Crystal & Space group & experiment & Functional & Entropy of lattice vibrations at 50 K [J/(mol K)] & Entropy of lattice vibrations at 100 K [J/(mol K)] & Entropy of lattice vibrations at 200 K [J/(mol K)] & Entropy of lattice vibrations at 298 K [J/(mol K)] & Entropy of lattice vibrations at 600 K [J/(mol K)] & Entropy of lattice vibrations at 1000 K [J/(mol K)] \\
\hline
Rb$_{3}$MgH$_{5}$ & I4/mcm & - & r2SCAN & 46.8 & 102.6 & 180.0 & 237.6 & 360.9 & 465.3 \\
YIn(PO4)2 & I-4m2 & - & r2SCAN & 10 & 43 & 125 & 194 & 358 & 497 \\
LiSiB$_{6}$ & Cmce & - & r2SCAN & 0.8 & 7.2 & 32.8 & 65.6 & 162.4 & 252.0 \\
Ir3Si4 & Pnma & - & r2SCAN & 14.0 & 49.0 & 121.1 & 177.1 & 289.8 & 376.6 \\
Lu2CdSe4 & Fd-3m & - & r2SCAN+rVV10 & 44.8 & 116.2 & 219.8 & 285.6 & 405.3 & 494.2 \\
SrFeF$_{4}$ & I4/mcm & - & r2SCAN+U & 16.8 & 53.4 & 121.2 & 171.0 & 269.4 & 344.4 \\
trirutile-type nickel tantalate (NiTa2O6) & - & - & r2SCAN+U & 14.4 & 45.0 & 114.3 & 175.5 & 308.7 & 417.6 \\
SrCr$_{2}$P$_{2}$ & I4/mmm & - & r2SCAN & 12.0 & 44.0 & 102.5 & 145.5 & 228.0 & 290.5 \\
CoIrF6 & #148 & - & r2SCAN+U & 16.0 & 52.8 & 127.2 & 187.2 & 312.0 & 410.4 \\
hexagonal promethium sesquioxide (Pm2O3) & - & - & r2SCAN & 10.5 & 34.5 & 82.5 & 120.5 & 199.5 & 261.0 \\
CuGa$_{3}$As$_{2}$Te$_{2}$ & P$\bar{4}$m2 & - & r2SCAN+rVV10 & 38.4 & 105.6 & 213.6 & 287.2 & 422.4 & 523.2 \\
wurtzite boron monoarsenide (BAs) & - & BAs (F-43m): standard entropy 31.5 J/(mol K) (298 K) & r2SCAN & 1.0 & 6.0 & 19.0 & 30.8 & 58.8 & 82.6 \\
cobalt hydroxybromide (Co2(OH)3Br) & C2/m & - & r2SCAN+U & 14.4 & 47.7 & 111.6 & 164.7 & 280.8 & 378.0 \\
FeSeS & Pmn2$_{1}$ & - & r2SCAN & 1.8 & 12.3 & 41.4 & 65.4 & 113.7 & 150.9 \\
Li$_{4}$(OH)$_{3}$Cl & P2$_{1}$/m & - & r2SCAN & 11 & 40 & 107 & 169 & 315 & 436 \\
dicalcium ruthenate (Ca2RuO4) & P2$_{1}$/c & - & r2SCAN & 7.7 & 32.9 & 93.1 & 144.9 & 252.7 & 338.8 \\